ScAlNb2O8 in P2
functional: GGA-PBEsol
ε∞ (isotropic average): 5.297
orientation-averaged linear thermal expansion coefficient αL(300 K): 4.608 ppm/°C
Grüneisen parameter at room temperature: 0.952
isobaric heat capacity Cp at room temperature: 220.3 J/(mol K)
S at 298.15 K: 191.2 J/(mol K)
directionally averaged long-wavelength refractive index: 2.301